Calculations on tetragonal FeCrN<sub>2</sub> in I-42d, tetragonal with r²SCAN yield a bulk modulus B<sub>0</sub> of 193 GPa.